r²SCAN gives Sc2Mg2PtAuZn2 in P-4m2 a Fermi-level DOS projected onto Sc 3d orbitals (per eV per Sc atom) of 1.09, a Fermi-level DOS projected onto Pt 5d orbitals (per eV per Pt atom) of 0.20, a Fermi-level DOS projected onto Au 5d orbitals (per eV per Au atom) of 0.079 and a Fermi-level DOS projected onto Zn 3d orbitals (per eV per Zn atom) of 0.012. r²SCAN+rVV10 predicts that Sr2InBi4 in I4/mmm has a Fermi-level DOS projected onto Sr 4d orbitals (per eV per Sr atom) of 0.20, a Fermi-level DOS projected onto In 5s orbitals (per eV per In atom) of 0.064, a Fermi-level DOS projected onto In 5p orbitals (per eV per In atom) of 0.15, a Fermi-level DOS projected onto Bi 6s orbitals (per eV per Bi atom) of 0.026 and a Fermi-level DOS projected onto Bi 6p orbitals (per eV per Bi atom) of 0.45. r²SCAN gives CrNi5Rh6 in Cmmm a Fermi-level DOS projected onto Cr 3d orbitals (per eV per Cr atom) of 0.79, a Fermi-level DOS projected onto Ni 3d orbitals (per eV per Ni atom) of 0.91 and a Fermi-level DOS projected onto Rh 4d orbitals (per eV per Rh atom) of 0.89. r²SCAN gives CeRh2P2 in P4/nmm a Fermi-level DOS projected onto Ce 5d orbitals (per eV per Ce atom) of 0.22, a Fermi-level DOS projected onto Ce 4f orbitals (per eV per Ce atom) of 1.52, a Fermi-level DOS projected onto Rh 4d orbitals (per eV per Rh atom) of 0.36 and a Fermi-level DOS projected onto P 3p orbitals (per eV per P atom) of 0.18. r²SCAN predicts that SrHfTiIr2 in I-4m2 has a Fermi-level DOS projected onto Sr 4d orbitals (per eV per Sr atom) of 0.47, a Fermi-level DOS projected onto Hf 5d orbitals (per eV per Hf atom) of 0.90, a Fermi-level DOS projected onto Ti 3d orbitals (per eV per Ti atom) of 1.51 and a Fermi-level DOS projected onto Ir 5d orbitals (per eV per Ir atom) of 0.20. r²SCAN predicts that Au5Al4 in Immm has a Fermi-level DOS projected onto Au 5d orbitals (per eV per Au atom) of 0.059 and a Fermi-level DOS projected onto Al 3p orbitals (per eV per Al atom) of 0.20. r²SCAN gives Sc8Ni2In in C2/m a Fermi-level DOS projected onto Sc 3d orbitals (per eV per Sc atom) of 0.78, a Fermi-level DOS projected onto Ni 3d orbitals (per eV per Ni atom) of 0.23, a Fermi-level DOS projected onto In 5s orbitals (per eV per In atom) of 0.023 and a Fermi-level DOS projected onto In 5p orbitals (per eV per In atom) of 0.23. r²SCAN+rVV10 gives LaY3Se4 in P63/mmc a Fermi-level DOS projected onto La 5d orbitals (per eV per La atom) of 0.77, a Fermi-level DOS projected onto La 4f orbitals (per eV per La atom) of 0.19, a Fermi-level DOS projected onto Y 4d orbitals (per eV per Y atom) of 0.79 and a Fermi-level DOS projected onto Se 4p orbitals (per eV per Se atom) of 0.073. r²SCAN gives Ta3Ru in Pm-3n a Fermi-level DOS projected onto Ta 5d orbitals (per eV per Ta atom) of 0.59 and a Fermi-level DOS projected onto Ru 4d orbitals (per eV per Ru atom) of 0.45. r²SCAN gives ScMgRh4Al2 in P4/mmm a Fermi-level DOS projected onto Sc 3d orbitals (per eV per Sc atom) of 0.17, a Fermi-level DOS projected onto Rh 4d orbitals (per eV per Rh atom) of 0.23 and a Fermi-level DOS projected onto Al 3p orbitals (per eV per Al atom) of 0.16. r²SCAN gives Ba3Pd4In2 in C2/m a Fermi-level DOS projected onto Ba 5d orbitals (per eV per Ba atom) of 0.42, a Fermi-level DOS projected onto Pd 4d orbitals (per eV per Pd atom) of 0.15, a Fermi-level DOS projected onto In 5s orbitals (per eV per In atom) of 0.068 and a Fermi-level DOS projected onto In 5p orbitals (per eV per In atom) of 0.57. r²SCAN predicts that Nb4InB2As in P-6m2 has a Fermi-level DOS projected onto Nb 4d orbitals (per eV per Nb atom) of 0.51, a Fermi-level DOS projected onto In 5s orbitals (per eV per In atom) of 0.002, a Fermi-level DOS projected onto In 5p orbitals (per eV per In atom) of 0.040, a Fermi-level DOS projected onto B 2p orbitals (per eV per B atom) of 0.018, a Fermi-level DOS projected onto As 4s orbitals (per eV per As atom) of 0.001 and a Fermi-level DOS projected onto As 4p orbitals (per eV per As atom) of 0.075. r²SCAN gives Ba2Mg16Zn in R3m a Fermi-level DOS projected onto Ba 5d orbitals (per eV per Ba atom) of 1.29 and a Fermi-level DOS projected onto Zn 3d orbitals (per eV per Zn atom) of 0.003. r²SCAN gives TiPd4Au5 in P-1 a Fermi-level DOS projected onto Ti 3d orbitals (per eV per Ti atom) of 1.72, a Fermi-level DOS projected onto Pd 4d orbitals (per eV per Pd atom) of 0.28 and a Fermi-level DOS projected onto Au 5d orbitals (per eV per Au atom) of 0.13. r²SCAN+rVV10 predicts that Ti2SeS3 in R-3m has a Fermi-level DOS projected onto Ti 3d orbitals (per eV per Ti atom) of 0.11, a Fermi-level DOS projected onto Se 4p orbitals (per eV per Se atom) of 0.071 and a Fermi-level DOS projected onto S 3p orbitals (per eV per S atom) of 0.035. r²SCAN gives Ba3Zn4Al2 in C2/m a Fermi-level DOS projected onto Ba 5d orbitals (per eV per Ba atom) of 0.98, a Fermi-level DOS projected onto Zn 3d orbitals (per eV per Zn atom) of 0.010 and a Fermi-level DOS projected onto Al 3p orbitals (per eV per Al atom) of 0.53.